formula	space group	method	result
CeO₄Ti	#141	r2SCAN+U	unit cell volume (Z = 4) 337.9 Å³; volume per atom 14.08 Å³
Cd5SSe2Te2	R3m	r2SCAN+D3(BJ)	unit cell volume (hexagonal axes) 901.0 Å³; number of atoms in the cell 30
BeP₆Zn₂	#33	DFT (r2SCAN)	unit cell volume 668.2 Å³; number of atoms in the cell 36
BeCd₄Mg₂Se₇	#160	PET-MAD-S 1.6 (machine-learned potential)	unit cell volume (hexagonal axes) 1109 Å³; number of atoms in the cell 42
AgCuHfSe₃	#63	DFT-PBEsol	unit cell volume (Z = 4) 474.1 Å³
CdZnTe2	P-4m2	revTPSS	unit cell volume 125.6 Å³; number of formula units Z 1
MoSeTe	#160	PBE+D3(BJ)	unit cell volume (hexagonal axes) 196.9 Å³; number of formula units Z 3
Ag₃Li₉Sb₄	#215	DFT (r2SCAN)	unit cell volume 287.2 Å³; number of atoms in the cell 16
HfZrIr2Ni2	Pm	hybrid DFT (HSE06)	unit cell volume 93.96 Å³; number of formula units Z 1; volume per atom 15.66 Å³
AgCd₂Se₄Tl	#8	r2SCAN+rVV10	unit cell volume 455.8 Å³; number of formula units Z 2; volume per atom 28.49 Å³
HfN₃TiZr	#44	DFT-PBE	unit cell volume 134.7 Å³; number of atoms in the cell 12
t-zirconia	-	r2SCAN+rVV10	unit cell volume 67.20 Å³; number of formula units Z 2